{"formula": "V5Fe6Zn", "sg": "Immm", "xc": "r2SCAN", "resistivity–mean free path product along the worst axis [×10⁻¹⁶ Ω m²]": 15.5, "spin polarization of the current [%]": 23}
{"formula": "Sc2HfCo2", "sg": "Cmmm", "xc": "r2SCAN", "resistivity–mean free path product along the worst axis [×10⁻¹⁶ Ω m²]": 83.2}
{"formula": "Y6Rh2AuTe3", "sg": "C2/m", "xc": "r2SCAN+rVV10", "resistivity–mean free path product along the worst axis [×10⁻¹⁶ Ω m²]": 31.6}
{"formula": "FeIr4Ga3", "sg": "P4/mmm", "xc": "r2SCAN", "resistivity–mean free path product along the worst axis [×10⁻¹⁶ Ω m²]": 23.4, "spin polarization of the current [%]": 67}